DFT results

Crystal  Symmetry  Functional  Result
Ag2CuMnO4  P2/m  r2SCAN+U shifted to the HSE06 gap  refractive index approximately perpendicular to (001) at a wavelength of 589 nm 2.81; refractive index n at 7° from [100] (λ = 589 nm) 3.12; index of refraction for b-polarized light (589 nm) 3.13
Cs2KInAs2  Ibam  r2SCAN+rVV10 shifted to the HSE06 gap  refractive index along the a axis at 589 nm 3.03; index of refraction for b-polarized light (589 nm) 3.08; refractive index n_c at 589 nm 3.31